HSE06 + SOC run on orthorhombic Ag₅SbS₄ [Cmc2₁] finished: S (undoped, τ ∝ 1/DOS, 900 K) = -838 μV/K
r2SCAN+rVV10 run on cubic ScTiFe₄ [F4̄3m] (remark: doubtful) finished: mean atomic volume = 13.8 A^3/atom
r2SCAN run on monoclinic PZT 50/50 [Cm] finished: wavenumber of the most intense infrared band = 210 cm⁻¹, IIR of the strongest band = 2071 km/mol, summed IR intensity ΣI_IR = 14764 km/mol, highest LO frequency of the IR-active modes = 722 cm⁻¹
r2SCAN run on Ca5SnGeTe3 [Amm2] finished: E_f = -1.42 eV atom⁻¹
r2SCAN run on rhombohedral Ca₄Pu₃ZrN₈ [R3̄m] finished: number of electrons in occupied 2p states per N atom = 4.2
PBEsol run on hexagonal NbRu₂ [P6₃/mmc] finished: lowest Γ-point phonon frequency excluding acoustic modes (imaginary reported as negative) = 45.09 cm⁻¹
LDA run on hexagonal LiBeP [P6₃/mmc] finished: directionally averaged hole effective mass (harmonic mean) = 0.452 m_0
r2SCAN's bands fitted to HSE06's (with spin-orbit coupling) run on monoclinic Sr₂Cu₂ZrS₅ [C2/m] finished: E_CBM − E_VBM of the bands used (HSE06+SOC) = 0.91 eV
r2SCAN run on orthorhombic CaPtO₃ [Cmcm] finished: elongation of the Wulff shape = 1.03, equilibrium morphology flatness = 1.214, Wulff area ratio A_{hkl}/A_total for the dominant form = 45 %, mean specific surface energy of the Wulff polyhedron = 1.57 J m⁻², E_form (5 nm NP) = -1.643 eV atom⁻¹, degree of sphericity of the equilibrium crystal habit = 0.89
PET-OMat-S (machine-learned potential) run on cubic Lu₃PbC [Pm3̄m] finished: mean atomic volume = 21.9 A^3/atom
r2SCAN+rVV10 run on MgHg2Cl6 [P-1] finished: electron effective mass m* (in-plane) = 0.50 m_0, electron effective mass mn* (density of states) = 0.51 m_0, conduction band effective density of states Nc at 300 K = 9.1e+18 cm⁻³, energy offset of the second conduction band from the first = 0.55 eV, effective mass of a hole (m*h) = 1.9 m_0, in-plane mh* = 1.4 m_0
r2SCAN and r2SCAN+rVV10 run on BeSnSb2 [I-42d] finished: static dielectric constant ε0 = 15.0
mBJ run on chalcopyrite CuBSe₂, uniaxial strain ∥ [110]: -3% finished: theoretical direct band gap = 2.078 eV
r2SCAN+rVV10 run on monoclinic Bi₂In₄S₉(001) with a cubic CeO₂(110) overlayer finished: ideal work of separation = 1.16 J m⁻², minimum interfacial distance = 2.25 Å, interface dipole potential step ΔV = -1.80 eV
HSE06 run on monoclinic Na₃CrTi₂S₆ [C2/m] finished: theoretical band gap = 1.22 eV
r2SCAN+rVV10 run on monoclinic Bi₃SbSe₆ [P2₁/m] finished: number of electrons in occupied 6s states per Bi atom = 2.0, VBM-referenced center of mass of the occupied Bi 6s partial DOS = -10.24 eV, number of electrons in occupied 6p states per Bi atom = 2.3, number of electrons in occupied 5s states per Sb atom = 1.9, VBM-referenced center of mass of the occupied Sb 5s partial DOS = -8.44 eV, number of electrons in occupied 5p states per Sb atom = 2.5
r2SCAN+U run on orthorhombic ZnV₃O₈ [Iba2], temperature: 300 K finished: cubic-to-harmonic force ratio in percent at classical thermal displacements = 15, percentage of the inverse lifetime of heat-carrying phonons due to four-phonon collisions = 15, percentage contribution of tunneling to thermal conductivity = 32
r2SCAN+rVV10 run on monoclinic Cs₃Tm₁₁Te₁₈ [C2/m] finished: VBM-referenced center of mass of the occupied Te 5p partial DOS = -2.00 eV
PBEsol run on rhombohedral BaSrS₂O₈ [R3̄] finished: static dielectric constant ε0 = 9.2
r2SCAN+rVV10 run on triclinic C₁₂H₁₂BiBr₃N₂ [P1̄] finished: single-crystal elastic constant C24 = -2.7 GPa, single-crystal elastic constant C25 = -1.8 GPa, single-crystal elastic constant C26 = 20.5 GPa, single-crystal elastic constant C34 = -0.1 GPa, single-crystal elastic constant C35 = 0.5 GPa, single-crystal elastic constant C36 = -2.6 GPa
r2SCAN run on tetragonal Mg₂CdZn₂S₅ [I4̄m2] finished: E_f = -1.21 eV atom⁻¹
r2SCAN run on Al10Si2O19 [Pm] finished: Fröhlich polaron constant α of conduction electrons = 2.21, Eb (electron polaron) = 208 meV, Fröhlich polaron coupling constant for holes = 17.6, mean energy of the longitudinal polar phonons = 92 meV
r2SCAN+rVV10 run on rhombohedral CsLiBa₂I₆ [R3] finished: theoretical smallest direct gap including spin–orbit coupling (SOC) = 4.21 eV
r2SCAN+rVV10 run on rhombohedral Ga₃S [R3̄m] finished: Ep,mid/Ep,max of the three principal plasma energies = 1, solar absorptivity of a planar surface = 30 %, T_vis (daylight, 10 nm thick film) = 14 %, plasmonic quality factor −ε1/ε2 at 633 nm = 0.28, reflectivity R(λ = 633 nm) = 68 %, difference in reflectivity between polarization directions at a wavelength of 633 nm = 4 points
r2SCAN+U run on monoclinic Na₂CuMnO₄ [P2/m] finished: hole band mass in a direction inclined at 2° to [001] = 1.6 m_0, effective hole mass parallel to b = 7.9 m_0, mh at 2° to the (100) plane normal = 17 m_0
HSE06 run on triclinic thallium carbodiimide [P1̄] finished: theoretical largest gap near EF = 2.353 eV, theoretical electronic gap between occupied and empty levels = 2.353 eV
r2SCAN run on Ni4Cu3 [R3] finished: lowest Γ-point phonon frequency excluding acoustic modes (imaginary reported as negative) = 165.2 cm⁻¹
r2SCAN run on orthorhombic V₁₂CoGa₃ [Pmmm] finished: total magnetic moment per atom = 0.00 μ_B/atom
r2SCAN run on orthorhombic Hg₅O₄Br₂ [Ibam] finished: electron mass parallel to the a-axis = 0.22 m_0, c-axis electron effective mass = 0.23 m_0, effective electron mass in the b direction = 0.29 m_0
r2SCAN+rVV10 run on rhombohedral CaBi₂Te₄ [R3̄m] finished: energy above the ground-state hull = 23 meV atom⁻¹, cohesive energy = 3.19 eV atom⁻¹, ρ = 6.67 g/cm3, formation energy per atom including spin-orbit coupling = -0.655 eV atom⁻¹
r2SCAN run on ScMnGa [Imma] finished: logarithmic volume derivative of the magnetic moment = 0.83, bulk modulus −V(∂P/∂V) = 81.9 GPa
r2SCAN+rVV10 run on CsCl-type LiTl(100) with a bcc Cs(100) overlayer finished: ideal work of separation = 0.69 J m⁻², minimum interfacial distance = 3.49 Å, contact potential across the interface = -1.78 eV